MACE-MPA-0 (machine-learned potential) gives strontium orthosilicate (Sr2SiO4) (Fddd) a cell volume of 879.3 Å³ and a number of atoms in the cell of 56.
GGA-PBEsol gives La2ScNi9 (R-3m) a cell volume (hexagonal axes, Z = 3) of 504.5 Å³.